We ran LC-ωPBE on monoclinic Li₂CuSbS₄ in #7 and found that its computed energy band gap is 7.19 eV.
We ran r²SCAN on tetragonal lanthanum manganese iridium arsenide La₂MnIr₄As₃ in #115 and found that its Ir–As nearest-neighbor distance is 2.44 Å, its Mn–Ir nearest-neighbor distance is 2.49 Å and its La–As nearest-neighbor distance is 3.22 Å.
We ran r²SCAN on orthorhombic Ni-Pd compound Ni₃Pd₁₃ in #38 and found that its Ni–Pd nearest-neighbor distance is 2.64 Å and its nearest-neighbour spacing d(Pd–Pd) is 2.67 Å.
When trigonal lithium titanium oxide Li₂Ti₄O₉ in #165 is calculated with r2SCAN+rVV10, the κ_ph,a (300 K, r2SCAN BTE) is 4.35 W/(m K), the lattice contribution to the thermal conductivity along b at room temperature (Boltzmann transport, r2SCAN meta-GGA) is 4.35 W/(m K), the c-axis lattice thermal conductivity at room temperature from the Boltzmann transport equation with r2SCAN is 4.80 W/(m K), the cutoff MFP giving half of the total lattice thermal conductivity at room temperature by the BTE with the r2SCAN meta-GGA is 25.7 nm, the r2SCAN-BTE orientationally averaged lattice thermal conductivity at room temperature in the isotopically pure limit is 4.54 W/(m K) and the four-phonon scattering rate of heat-carrying phonons normalized to their total rate at room temperature (Boltzmann equation, r2SCAN functional) is 7.2 %.
When SnO₂-WO₃-In₂O₃ glass (molar ratio 79.8:13.8:6.4) is calculated with r2SCAN+rVV10 (remark: a learned potential made the glass), the minimum thermal conductivity at room temperature (Cahill-Pohl model) is 0.93 W/(m K), the Cahill–Pohl κ_min(T → ∞) is 1.0 W/(m K), the longitudinal elastic wave speed is 5.04 km s⁻¹ and the transverse elastic wave velocity is 2.63 km s⁻¹.
When monoclinic Ag-Au-Ga compound AgAu₄Ga₂ in #12 is calculated with r²SCAN, the bare conduction-electron plasma energy E_p is 5.84 eV, the minimum unscreened ħω_p over polarizations is 5.12 eV, the localised surface plasmon Q factor (−ε_1/ε_2) for 633 nm light is 0.62, the solar absorptance at zero transmittance is 29 %, the daylight transmittance of a 10 nm film is 20 % and the hyperbolic window width is 0.00 eV.
When rhombohedral KNiP₃O₉ in #146 is calculated with r2SCAN+U shifted to the HSE06 gap, the index of refraction at 589 nm for light polarized perpendicular to the c-axis is 1.55 and the n (E ∥ c, λ = 589 nm) is 1.53.
We ran r²SCAN on monoclinic calcium bismuth oxide CaBi₂O₄ in #8 and found that its mean Bader atomic volume of calcium is 12.5 Å³, its mean Bader atomic volume of bismuth is 20.6 Å³ and its mean Bader atomic volume of oxygen is 16.6 Å³.
When K on Ga's site in wurtzite GaN in P63mc is calculated with HSE, the ZPL (e⁻ capture at q = -1) is 1.62 eV, the relaxation energy for electron capture in charge state -1 is 0.74 eV, the average phonon energy for electron capture in charge state -1 is 56 meV, the lower bound on the electron–phonon coupling strength (Huang–Rhys S) for electron capture at defect charge -1 is 13.1, the classical barrier height E_b for radiationless electron capture at defect charge -1 is 0.27 eV and the vertical emission energy for radiative electron capture by the -1 state is 0.89 eV.
When orthorhombic Ca-Pd-Al compound Ca₄PdAl₃ in #25 is calculated with r²SCAN, the N_3d(E_F) of Ca in states/(eV·Ca atom) is 0.35, the N_4d(E_F) of Pd in states/(eV·Pd atom) is 0.14 and the N_3p(E_F) of Al in states/(eV·Al atom) is 0.64.
When MgHfGeO5 in Cmc21 is calculated with r²SCAN, the cell volume per atom is 11.9 Å^3/atom.
When orthorhombic Cr-Mn-Co compound CrMn₅Co₆ in #71 is calculated with r²SCAN, the Bader partial charge averaged over Cr sites is 0.64 e, the Bader partial charge averaged over Mn sites is 0.45 e and the Bader partial charge averaged over Co sites is -0.48 e.